Simulation summary

| Crystal | Space group | Case | Theory | Result |
|---|---|---|---|---|
| monoclinic zirconium oxide | P21/c | complex formed by a substitutional Hf impurity at the Zr site and a substitutional Y impurity at the Zr site | HSE06 | μ_spin(q = +1) 2 μ_B; μ_spin(q = 0) 1 μ_B; μ_spin(q = -1) 0 μ_B |
| monoclinic HfO2 | P21/c | Ca on Hf's site next to Lu on Hf's site | HSE06 | μ_spin(q = -3) 0 μ_B |